Computed values

When NbSr2N3 (space group Cmc2_1, orthorhombic) is calculated with DFT-r2SCAN, the effective LO phonon energy ħω_LO is 59 meV.

When Ir3PuB2 (space group P6/mmm, hexagonal) (+2.4% biaxial strain parallel to (0001), zero out-of-plane strain) is calculated with DFT-PBEsol, the net magnetic moment μ is 0.87 Bohr magnetons per atom.

When Fe(BF4)2 (space group C2/m) is calculated with GW (G₀W₀@r²SCAN), the computed VBM–CBM gap is 6.89 eV.

When orthorhombic VB (111) grown on orthorhombic AlInN2 (110) [wurtzite (10-10)] is calculated with r²SCAN+rVV10, the smallest cross-interface atomic separation is 1.59 Å and the interface dipole potential step ΔV is 1.05 eV.

When IrRh5Sc2 (space group Pbam, orthorhombic) is calculated with DFT-r2SCAN, the V_zz at the Sc nucleus is 0.28 ×10²¹ V/m², the scandium electric field gradient (EFG) asymmetry parameter is 0.07, the Sc quadrupolar coupling magnitude is 1.48 MHz and the position of the highest-frequency peak in the scandium NQR spectrum is 0.316 MHz.

We ran r²SCAN+U on V4CoNiO12 (space group C2, monoclinic) and found that its volume is 13.2 Å³ per atom.

When IrY2O5 (space group Pnma, orthorhombic) is calculated with DFT-r2SCAN, the calculated density is 6.91 g/cc, the decomposition energy ΔE_d (compound minus competing phases) is 184 meV/atom, the energy of cohesion is 6.31 eV/atom and the D(E_F) is 0.19 per eV per atom.

We ran DFT-r2SCAN on Zr2O9As2 (space group C2/m, monoclinic) and found that its average Zr vibrational frequency ω_av is 229 cm^-1, its average As vibrational frequency ω_av is 340 cm^-1 and its average O vibrational frequency ω_av is 457 cm^-1.

We ran DFT-r2SCAN on Sr6CaSnB6O18 (space group R-3, rhombohedral) (T = 600 K) and found that its intragrain lattice thermal conductivity along a for a grain size of 100 nm is 0.96 W m-1 K-1, its single-grain lattice thermal conductivity κ_l (b axis, 100 nm grain) is 0.96 W m-1 K-1 and its intragrain lattice thermal conductivity along c for a grain size of 100 nm is 1.2 W m-1 K-1.

We ran DFT-r2SCAN on Mg2TiO4 (space group Cmmm) and found that its calculated density is 3.57 g/cc and its energy of cohesion is 5.87 eV/atom. In experiments on Mg2TiO4 (cubic, Fd-3m), the density is 3520 kg/m³.

We ran DFT-r2SCAN on CsHo(SeO4)2 (space group P-3) and found that its hole effective mass in the ab plane is 8.1 m_0 and its hole effective mass along [001] is 16 m_0.

When the (10-10) surface of CaIn2Sb2 (space group P63/mmc) is calculated with r²SCAN+rVV10, the vacuum work function is 3.84 eV.

We ran r²SCAN+U+rVV10 on a (10-11) slab of Mo2K3Br9 (space group P6_3/m, hexagonal) (outermost layer Br, subsurface K, from the bulk band edges) and found that its CBM depth below vacuum is 3.24 eV.

We ran r²SCAN+U on LiCeF4 (space group I41/a) and found that its Ce atomic magnetic moment μ(Ce) is 0.95 Bohr magnetons.

When Al2ZnCu5 (space group P4/mmm, tetragonal) is calculated with DFT-r2SCAN, the interband imaginary permittivity ε″ at 0.5 eV is 19, the interband imaginary permittivity ε″ at 0.75 eV is 4.4, the interband imaginary permittivity ε″ at 1 eV is 1.8, the interband imaginary permittivity ε″ at 1.25 eV is 1.0, the interband imaginary permittivity ε″ at 1.5 eV is 0.80 and the interband imaginary permittivity ε″ at 2 eV is 2.1.

We ran DFT-r2SCAN on Pd8Mg2Si (space group Immm, orthorhombic) and found that its V_zz at the Mg nucleus is -0.34 ×10²¹ V/m², its magnesium electric field gradient (EFG) asymmetry parameter is 0.18, its Mg quadrupolar coupling magnitude is 1.64 MHz, its position of the highest-frequency peak in the magnesium NQR spectrum is 0.488 MHz, its V_zz at the Si nucleus is 4.22 ×10²¹ V/m² and its silicon electric field gradient (EFG) asymmetry parameter is 0.23.